With r²SCAN+rVV10, we obtain for trigonal Bi2 Ca2 Se5 [P-3m1] (at 600 K) a κ_lat (a axis) of 1.6 W/(m K) and a LTC along the b-axis of 1.6 W/(m K). Calculations on rhombohedral Cd1 Ga4 P4 S1 [R3m] (at 600 K) with r²SCAN yield a lattice thermal conductivity (kL) of 9.7 W/(m K), a lattice thermal conductivity κl in the absence of isotopic disorder of 9.9 W/(m K), a lattice thermal conductivity κL for 100 nm grains of 5.7 W/(m K), a lattice component of thermal diffusivity of 5.1 mm²/s, an isochoric heat capacity per unit volume of 1.90 MJ/(m³ K) and a heat-capacity-weighted anharmonic phonon linewidth as a percentage of frequency of 1.6. Calculations on Ca3BCNCl2 [Pnma] (at 600 K) with r²SCAN yield a κ_lat (a axis) of 1.0 W/(m K), a LTC along the b-axis of 2.8 W/(m K) and a lattice part of the thermal conductivity along c of 1.4 W/(m K). Calculations on infinite-layer SrFeO2 (at 300 K) with r²SCAN+U yield a κ_lat (a axis) of 8.8 W/(m K), a LTC along the b-axis of 8.8 W/(m K) and a lattice part of the thermal conductivity along c of 4.9 W/(m K). With r²SCAN, we obtain for La2P3N7 [C2/c] (at 600 K) a κ_lat (a axis) of 8.1 W/(m K), a LTC along the b-axis of 6.9 W/(m K) and a lattice part of the thermal conductivity along c of 8.8 W/(m K). Calculations on monoclinic Ca2 Ni1 O6 Te1 [P2_1/c] (at 300 K) with r²SCAN+U yield a lattice thermal conductivity (kL) of 5.7 W/(m K), a lattice thermal conductivity κl in the absence of isotopic disorder of 5.7 W/(m K), a lattice thermal conductivity κL for 100 nm grains of 4.1 W/(m K), a lattice component of thermal diffusivity of 2.1 mm²/s, an isochoric heat capacity per unit volume of 2.76 MJ/(m³ K) and a heat-capacity-weighted anharmonic phonon linewidth as a percentage of frequency of 1.9. With r²SCAN+rVV10, we obtain for monoclinic Ag2 Ga2 S1 Te3 [C2] (at 300 K) a lattice thermal conductivity (kL) of 0.74 W/(m K), a lattice thermal conductivity κl in the absence of isotopic disorder of 0.74 W/(m K), a lattice thermal conductivity κL for 100 nm grains of 0.58 W/(m K), a lattice component of thermal diffusivity of 0.52 mm²/s, an isochoric heat capacity per unit volume of 1.43 MJ/(m³ K) and a heat-capacity-weighted anharmonic phonon linewidth as a percentage of frequency of 4.2. Calculations on monoclinic Ca2 O6 Sb1 Sc1 [P2_1/c] (at 300 K) with r²SCAN yield a lattice thermal conductivity (kL) of 6.9 W/(m K), a lattice thermal conductivity κl in the absence of isotopic disorder of 6.9 W/(m K), a lattice thermal conductivity κL for 100 nm grains of 4.7 W/(m K), a lattice component of thermal diffusivity of 2.6 mm²/s, an isochoric heat capacity per unit volume of 2.65 MJ/(m³ K) and a heat-capacity-weighted anharmonic phonon linewidth as a percentage of frequency of 1.8.